Calculated properties

ZrTaW2C4 (P-1)
functional: PET-OMAD-S (machine-learned potential)
unit-cell volume (8 atoms): 87.50 Å³

2H-tantalum(IV) sulfide (P63/mmc)
functional: PBE+D3(BJ)
unit cell volume: 110.5 Å³
number of formula units Z: 2

ordered In0.5Ga0.5As0.5Sb0.5 (P4/mmm)
functional: OFR2
cell volume (4 atoms): 92.31 Å³

IrCo3 (Imm2)
functional: PBEsol
unit cell volume: 91.85 Å³
number of formula units Z: 2
volume per atom: 11.48 Å³

Li2CoZrO4 (I-4m2)
functional: r²SCAN+U
unit cell volume (16 atoms): 156.3 Å³

high-temperature clinoenstatite (magnesium metasilicate)
functional: rigid-ion Morse (force field)
unit-cell volume (40 atoms): 441.5 Å³
volume per atom: 11.04 Å³

Ba2SrAl2N4 (P-1)
functional: r²SCAN
unit cell volume: 309.2 Å³
number of formula units Z: 2

Ca4Pb6As6O24BrCl (P-3)
functional: PBEsol
volume of the unit cell: 643.8 Å³
number of formula units Z: 1

SnGeBiSb3Te8 (Pm)
functional: r²SCAN
unit cell volume: 452.9 Å³
number of formula units Z: 1

CuZnSb (Cmcm)
functional: r²SCAN+rVV10
unit cell volume: 228.1 Å³
number of atoms in the cell: 12
volume per atom: 19.01 Å³

Y2NiZn (Fm-3m)
functional: r²SCAN
cell volume (16 atoms): 332.8 Å³
volume per atom: 20.80 Å³

Co2Si5 (P4/mmm)
functional: PBE
unit cell volume (Z = 2): 187.1 Å³
volume per atom: 13.37 Å³

Cs2SiH6 (Fm-3m)
functional: r²SCAN
conventional cell volume: 619.6 Å³
number of atoms in the cell: 36

HfNbB4 (Immm)
functional: PBEsol
unit-cell volume (12 atoms): 112.8 Å³
volume per atom: 9.401 Å³

Sr2La2CoFeO8 (Pm)
functional: r²SCAN+U
cell volume V: 187.0 Å³
number of atoms in the cell: 14
volume per atom: 13.36 Å³

In2NSb (R3m)
functional: r²SCAN
unit cell volume (hexagonal axes, Z = 3): 289.8 Å³
volume per atom: 24.15 Å³

PtIr3Ge2Si2 (Amm2)
functional: PBEsol
unit-cell volume: 231.4 Å³
number of formula units Z: 2
volume per atom: 14.46 Å³

Hf2TiSnC4 (P3m1)
functional: PET-MAD-S 1.6 (machine-learned potential)
unit cell volume (8 atoms): 120.8 Å³

Sb2FeAlO6 (C2/m)
functional: PW91
remark: doubtful
conventional cell volume (Z = 2): 234.5 Å³

Zn7Ta8MoO28 (P1)
functional: r²SCAN
volume of the conventional unit cell: 553.1 Å³
number of atoms in the cell: 44

Ag (elemental silver) (I4/mmm)
functional: EAM (force field)
unit cell volume (2 atoms): 35.16 Å³

ErTmO2Se (P21/m)
functional: r²SCAN
unit cell volume (10 atoms): 177.3 Å³

Cr2FeCoAs2 (I-42d)
functional: r²SCAN
unit cell volume (24 atoms): 348.5 Å³

beta-LiPb (Pm-3m)
functional: PBEsol
volume of the conventional unit cell: 43.26 Å³
number of formula units Z: 1